- indium antimonate (InSbO4) (space group #65): DFT-r2SCAN lattice vibrational free energy at 50 K 70 meV per atom, lattice vibrational free energy at 100 K 69 meV per atom, lattice vibrational free energy at 200 K 60 meV per atom, lattice vibrational free energy at 298 K 45 meV per atom, lattice vibrational free energy at 600 K -38 meV per atom, lattice vibrational free energy at 1000 K -203 meV per atom